Simulation summary

AuCd5 (space group P-62m) | HISS+SOC | conventional cell volume (6 atoms) 120.8 Å³
MgPdV2O6 (space group C2/m) | r²SCAN+U | conventional cell volume (80 atoms) 980.8 Å³ | volume per atom 12.26 Å³
CsKSe (space group No. 129) | optB88-vdW | conventional cell volume 233.7 Å³ | number of formula units Z 2
Hf2Ti2CN3 (space group No. 156) | optB88-vdW | conventional cell volume 87.04 Å³ | number of atoms in the cell 8
ordered Hf0.8Zr0.2S1.2Se0.8 (space group No. 156) | r²SCAN+D3(BJ) | conventional cell volume 351.3 Å³ | number of atoms in the cell 15 | volume per atom 23.42 Å³
Ti8C2N3 (space group No. 166) | DFT-r2SCAN | conventional cell volume (hexagonal axes) 461.8 Å³ | number of formula units Z 3
K2PbO2 (space group P-1) | r²SCAN+rVV10 | conventional cell volume (20 atoms) 436.0 Å³ | volume per atom 21.80 Å³
Ti2Au2BN (space group No. 164) | DFT-r2SCAN | conventional cell volume (12 atoms) 151.6 Å³ | volume per atom 12.63 Å³
Rh3Ir (space group Pmma) | DFT-PBE | conventional cell volume (Z = 2) 113.3 Å³
ordered ZnS0.375Se0.625 (space group No. 160) | DFT-r2SCAN | conventional cell volume (hexagonal axes) 1032 Å³ | number of atoms in the cell 48
B1 barium oxide | MACE-MPA-0+D3(BJ) (machine-learned potential) | conventional cell volume 170.3 Å³ | number of formula units Z 4
InSnSb (space group No. 216) | MS-B86bl | conventional cell volume 383.6 Å³ | number of atoms in the cell 12
PdPoI2 (space group No. 11) | r²SCAN+rVV10 | conventional cell volume (Z = 2) 255.2 Å³
Ba2Te2Se5 (space group No. 74) | r²SCAN+rVV10 | conventional cell volume (Z = 4) 1260 Å³ | volume per atom 35.01 Å³
LaRhCu4 (space group No. 65) | DFT-r2SCAN | conventional cell volume (Z = 2) 187.3 Å³ | volume per atom 15.61 Å³
GdRh3Si2 (space group P6/mmm) | DFT-r2SCAN | conventional cell volume (6 atoms) 95.88 Å³
Ca2PdAg3 (space group No. 8) | DFT-r2SCAN | conventional cell volume (12 atoms) 266.5 Å³
ordered GaTe0.25Se0.75 (space group No. 156) | r²SCAN+rVV10 | conventional cell volume (8 atoms) 208.2 Å³
CuNiO2 (space group C2/c) | CHGNet 0.3.0 (machine-learned potential) | conventional cell volume 171.6 Å³ | number of formula units Z 4
Sr2PdCdO4 (space group No. 123) | DFT-PBEsol | conventional cell volume 141.2 Å³ | number of formula units Z 1
ZnSiBi2 (space group No. 122) | DFT-r2SCAN | conventional cell volume 489.4 Å³ | number of formula units Z 4
Sr6Au2N (space group No. 14) | DFT-r2SCAN | conventional cell volume (18 atoms) 607.9 Å³
LaBaO2Br (space group No. 107) | SevenNet-l3i5+D3(BJ) (machine-learned potential) | conventional cell volume (10 atoms) 241.7 Å³
Nb6SnPb (space group No. 200) | DFT-r2SCAN | conventional cell volume (8 atoms) 151.1 Å³